| Crystal | Space group | Theory | Result |
|---|---|---|---|
| SrAlSi | P-6m2 | DFT-PBEsol | conventional cell volume 72.27 Å³; number of formula units Z 1 |
| monoclinic Ge2HfN4 | Pm | DFT-PBEsol | conventional cell volume 191.2 Å³; number of atoms in the cell 14 |
| triclinic Na3LiH4Se4 | P1 | DFT-PBEsol | conventional cell volume (12 atoms) 268.6 Å³ |
| tetragonal CaIn4Te3 | I4/mcm | HSEsol | conventional cell volume (Z = 4) 937.9 Å³ |
| rhombohedral InGaAl3Sb5 | R3m | DFT-PBEsol | conventional cell volume (hexagonal axes) 902.9 Å³; number of formula units Z 3 |
| orthorhombic Rb2LuYO4 | Pmma | DFT-r2SCAN | conventional cell volume 266.1 Å³; number of atoms in the cell 16 |
| orthorhombic AgMgGaTe3 | C2221 | DFT-HSE06 | conventional cell volume (24 atoms) 763.0 Å³ |
| orthorhombic Ti2NbVO8 | Pmmm | DFT-PBEsol | conventional cell volume 127.0 Å³; number of formula units Z 1; volume per atom 10.58 Å³ |